Crystal	Space group	System	Theory	Result
GaCuAu	P3m1	-	DFT (PBEsol)	softest optical mode frequency at q = 0 (negative if unstable) 40.57 1/cm
NiSi2P3	Imm2	-	MACE-MPA-0 (machine-learned potential)	softest optical mode frequency at q = 0 (negative if unstable) 99.61 1/cm
PbFe2S4	I4/m	-	r2SCAN meta-GGA	softest optical mode frequency at q = 0 (negative if unstable) -57.75 1/cm
β-dizinc pyrophosphate	-	-	PET-OMat-S (machine-learned potential)	softest optical mode frequency at q = 0 (negative if unstable) 51.31 1/cm
Zn2GeTe4	I-42m	-	MACE-MPA-0 (machine-learned potential)	softest optical mode frequency at q = 0 (negative if unstable) 50.44 1/cm
Cs₂P₂SO₅	Imm2	+1% (001) biaxial strain	r2SCAN meta-GGA	softest optical mode frequency at q = 0 (negative if unstable) -43.55 1/cm; ⟨ε∞⟩ 2.298; zero-frequency electronic refractive index (directional average) 1.516
MgHgSe2	P3m1	-	r2SCAN meta-GGA	softest optical mode frequency at q = 0 (negative if unstable) 18.79 1/cm
Al₄Ni₂PtIr	R-3m	-	PET-OMat-S (machine-learned potential)	softest optical mode frequency at q = 0 (negative if unstable) 57.95 1/cm
AgRbI₂O₆	Pm	-	DFT (PBEsol)	softest optical mode frequency at q = 0 (negative if unstable) -48.85 1/cm; ⟨ε∞⟩ 4.314; zero-frequency electronic refractive index (directional average) 2.077
AgRbO₂	Pmmm	using the KAgO₂ cell parameters	r2SCAN meta-GGA	softest optical mode frequency at q = 0 (negative if unstable) 103.2 1/cm
MgAs₂O₆	P-31m	under uniaxial strain of -0.8% in the [11-20] direction	SevenNet-l3i5 (machine-learned potential)	softest optical mode frequency at q = 0 (negative if unstable) 168.4 1/cm
Ag₃AuPt₂	P4/mmm	under 3 GPa	r2SCAN meta-GGA	softest optical mode frequency at q = 0 (negative if unstable) 46.69 1/cm
ordered Ba₀.₅Sr₀.₅ZnIn	P-3m1	-	DFT (PBEsol)	softest optical mode frequency at q = 0 (negative if unstable) 56.92 1/cm
gray antimony (Sb)	-	-1.5% (10-10) biaxial strain	PET-OMAD-S (machine-learned potential)	softest optical mode frequency at q = 0 (negative if unstable) 78.17 1/cm
CuAgScSi	F-43m	-	HSEsol	softest optical mode frequency at q = 0 (negative if unstable) 116.8 1/cm
Ag5Sn	P-62m	+1% biaxial strain in the (0001) plane	DFT (PBEsol)	softest optical mode frequency at q = 0 (negative if unstable) 69.65 1/cm